Calculated properties

r2SCAN+rVV10 predicts that Nb7S12 (space group C2/m, No. 12) has a magnetic moment of 0.00 μB per atom. DFT-r2SCAN gives MnRu5Ti6 (space group Immm, No. 71) a magnetic moment of 0.00 μB per atom. DFT-r2SCAN predicts that CoPt5Zn4 (space group P4/mmm, No. 123) ((001)-plane biaxial strain: +1%) has a magnetic moment of 0.25 μB per atom. DFT-r2SCAN predicts that Gd2HfO5 (space group Cmcm, No. 63) has a magnetic moment of 0.00 μB per atom. DFT-r2SCAN gives sanguite (KCuCl3) (space group P21/c) a magnetic moment of 0.00 μB per atom. DFT-r2SCAN gives Ba2RuSe6Sr (space group I4/m, No. 87) a magnetic moment of 0.13 μB per atom. DFT-r2SCAN predicts that TiRe4Si5 (space group Cmmm) has a magnetic moment of 0.00 μB per atom. DFT-r2SCAN predicts that the (10-10) surface of WCoGe (space group P-62m) (5.2 Å film) has a magnetic moment of 0.58 μB per atom. DFT-r2SCAN gives Ca3GeTe4 (space group R-3m, No. 166) a magnetic moment of 0.00 μB per atom. DFT-r2SCAN predicts that CuGaN4Si2 (space group Pc, No. 7) has a magnetic moment of 0.00 μB per atom. r2SCAN+rVV10 predicts that BeI4Sr (space group I41/a, No. 88) has a magnetic moment of 0.00 μB per atom. r2SCAN+D3 gives SeTe2 (space group C2, No. 5) a magnetic moment of 0.00 μB per atom.